Task: estimate the r2SCAN result for Fe3 Zr1 in R-3m.
Answer: E above hull 21 meV/atom, atomization energy per atom 5.06 eV atom⁻¹, density of states at the Fermi level 0.41 per eV per atom, unenhanced Sommerfeld coefficient γ 3.88 mJ/(mol K²) and crystal density 7.53 g/cm3

Task: estimate the PBEsol+DMFT result for Mn3Rh in P-4m2 (+3.6% shear strain between [001] and [110]).
Answer: Sommerfeld coefficient 55.04 mJ/(mol K²)